With DFT-PBEsol, we obtain for VTiCN in P4/mmm, tetragonal a unit-cell volume (4 atoms) of 36.40 Å³ and a volume per atom of 9.101 Å³.